DFT results

r2SCAN+D3(BJ) predicts that NO2 (nitrogen(IV) oxide) (P-1) (remark: doubtful: two programs disagree under rVV10) has a volume of the unit cell of 77.46 Å³ and a number of formula units Z of 2.

DFT (r2SCAN) gives O6 Ti1 Zr2 (Immm) a volume of the unit cell (Z = 2) of 187.2 Å³.